MS2 run on B2 ScRh in Pm-3m, cubic finished: conventional cell volume = 32.96 Å³, number of formula units Z = 1
r2SCAN+U run on CuNiCoFeO₄ in Cm, monoclinic finished: unit cell volume (32 atoms) = 333.4 Å³
DFT (r2SCAN) run on ThNi₂Al₃ in P6/mmm, hexagonal finished: cell volume (6 atoms) = 98.22 Å³, volume per atom = 16.37 Å³
RPBE run on SrIn₂P₂ in P6₃/mmc, hexagonal finished: volume of the conventional unit cell (Z = 2) = 280.7 Å³
HSE06+D3 run on GeSe₂ in P-3m1, trigonal finished: cell volume (Z = 1) = 64.56 Å³
DFT (r2SCAN) run on LiAgHgGeS₄ in Pc, monoclinic finished: unit-cell volume (Z = 2) = 356.6 Å³
optB88-vdW run on ScInSe₃ in P2₁/m, monoclinic finished: conventional cell volume (10 atoms) = 279.8 Å³
hybrid DFT (HSE06) run on SrCaMgTeO₆ in Cm, monoclinic finished: cell volume (20 atoms) = 241.6 Å³
DFT (PBE) run on cubic BaZrO3 in Pm-3m finished: conventional cell volume = 75.60 Å³, number of formula units Z = 1, volume per atom = 15.12 Å³
DFT (PBE) run on SnPbGe₃SiN₈ in Pm, monoclinic finished: volume of the conventional unit cell (Z = 1) = 191.8 Å³
DFT (PBEsol) run on Co7PdNi2 in P3m1 finished: cell volume (Z = 1) = 108.8 Å³
PET-MAD-S 1.6 (machine-learned potential) run on SnSiO4 in Cmmm finished: volume of the unit cell = 118.5 Å³, number of atoms in the cell = 12, volume per atom = 9.876 Å³
PET-MAD-S 1.6 (machine-learned potential) run on Mg4Sn3GeP8 in P1 finished: unit cell volume = 391.4 Å³, number of formula units Z = 1
DFT (r2SCAN) run on NbWMoO₉ in P3m1, trigonal finished: unit-cell volume = 172.8 Å³, number of atoms in the cell = 12
DFT (r2SCAN) run on CaSm2CF4 in R-3m finished: unit-cell volume (hexagonal axes, 24 atoms) = 360.7 Å³
PET-OMat-S (machine-learned potential) run on wurtzite MgS finished: cell volume (4 atoms) = 92.31 Å³
PBE+D3(BJ) run on ZrS₃ in P2₁/m, monoclinic finished: conventional cell volume (8 atoms) = 161.9 Å³
DFT (PBEsol) run on Ge₃N₄ in I-43d, cubic finished: unit cell volume = 316.1 Å³, number of formula units Z = 4
DFT (r2SCAN) run on Ta₂Al in Cmcm, orthorhombic finished: volume of the conventional unit cell = 206.3 Å³, number of atoms in the cell = 12
r2SCAN+rVV10 run on NdSe2 in P21/c finished: volume of the conventional unit cell (12 atoms) = 297.0 Å³
DFT (PBEsol) run on wurtzite LiF in P63mc finished: volume of the conventional unit cell (Z = 2) = 39.93 Å³
DFT (r2SCAN) run on Ti₅Ru₃ in P4/mmm, tetragonal finished: cell volume = 119.6 Å³, number of atoms in the cell = 8, volume per atom = 14.94 Å³
MACE-MPA-0 (machine-learned potential) run on Pb₃ZnTe₄ in R-3m, rhombohedral finished: cell volume V (hexagonal axes) = 773.9 Å³, number of formula units Z = 3
rVV10 run on beta-SnSe finished: cell volume = 225.6 Å³, number of formula units Z = 4, volume per atom = 28.20 Å³